Computed values

CsMnHP3O10 (C2) was studied in r²SCAN+U (remark: has imaginary modes; without LO-TO splitting), where its top zone-centre optical mode equals 1345 1/cm.
Within AM05, LiCa2AgP2 (P-6m2) (remark: without LO-TO splitting) is found to have a top zone-centre optical mode of 448 1/cm.
Within DFT (r2SCAN), La3Y13O24 (P1) (remark: without LO-TO splitting) is found to have a top zone-centre optical mode of 580 1/cm.
Within DFT-LDA, V2In (I4/mmm) (remark: without LO-TO splitting) is found to have a top zone-centre optical mode of 290 1/cm.
Within DFT (PBEsol), Zr5NbN6 (P-6m2) (remark: without LO-TO splitting) is found to have a top zone-centre optical mode of 652 1/cm.
BeHg3TeS3 (R3m) was studied in DFT (r2SCAN) (remark: without LO-TO splitting), where its top zone-centre optical mode equals 507 1/cm.
Sr2CuGe2O7 (P-421m) was studied in DFT (r2SCAN) (remark: without LO-TO splitting), where its top zone-centre optical mode equals 837 1/cm.
Within PET-OMAD-S (machine-learned potential), TaNb2C3 (P4/nmm) (remark: without LO-TO splitting) is found to have a top zone-centre optical mode of 624 1/cm.
B2AsN (P-4m2) was studied in DFT (PBEsol) (remark: without LO-TO splitting), where its top zone-centre optical mode equals 837 1/cm.
Within DFT (PBEsol), KCd2InS4 (I-42m) (remark: without LO-TO splitting) is found to have a top zone-centre optical mode of 319 1/cm.
Within DFT-LDA, YZnSn2 (P4/nmm) (+1% biaxial strain in the (001) plane) (remark: without LO-TO splitting) is found to have a top zone-centre optical mode of 193 1/cm.
Sn4PbSe5 (I4/m) was studied in MACE-MPA-0 (machine-learned potential) (remark: without LO-TO splitting), where its top zone-centre optical mode equals 132 1/cm.
GaAl2N3 (Imm2) (at 10 GPa) was studied in DFT (PBEsol) (remark: without LO-TO splitting), where its top zone-centre optical mode equals 760 1/cm.
Ca4MgTe5 (Immm) (+2% biaxial strain in the (001) plane) was studied in DFT (PBEsol) (remark: without LO-TO splitting), where its top zone-centre optical mode equals 212 1/cm.
CdAlSiN3 (P21) (-3% biaxial strain in the (100) plane) was studied in hybrid DFT (HSE06) (remark: without LO-TO splitting), where its top zone-centre optical mode equals 953 1/cm.
Within hybrid DFT (HSE06), Sc2RuCo (P4/mmm) (remark: without LO-TO splitting) is found to have a top zone-centre optical mode of 338 1/cm.
Within GFN1-xTB (tight binding), Si2CGe (Fmm2) (-1.6% uniaxial strain along [001]) (remark: without LO-TO splitting) is found to have a top zone-centre optical mode of 608 1/cm.
Sr2P7Br (P213) was studied in DFT (r2SCAN) (remark: without LO-TO splitting), where its top zone-centre optical mode equals 467 1/cm.
Within DFT (PBEsol), WC-type ruthenium monoboride (+2% biaxial strain in the (10-10) plane, other dimensions held) (remark: without LO-TO splitting) is found to have a top zone-centre optical mode of 516 1/cm.
Within DFT (r2SCAN), Sc2HfInC (P4/mmm) (+1.5% uniaxial strain along [110]) (remark: without LO-TO splitting) is found to have a top zone-centre optical mode of 539 1/cm.
Within PET-MAD-S 1.6 (machine-learned potential), LaIn2Al2 (I4/mmm) (remark: without LO-TO splitting) is found to have a top zone-centre optical mode of 247 1/cm.
Within DFT (PBEsol), Lu4SnC2Sb (P-6m2) (remark: without LO-TO splitting) is found to have a top zone-centre optical mode of 514 1/cm.
Within DFT (PBEsol), Na2CsNbO4 (I-42m) (-3% biaxial strain in the (001) plane, other dimensions held) (remark: without LO-TO splitting) is found to have a top zone-centre optical mode of 816 1/cm.
Ca3Al (P-6m2) was studied in MACE-MPA-0 (machine-learned potential) (remark: without LO-TO splitting), where its top zone-centre optical mode equals 234 1/cm.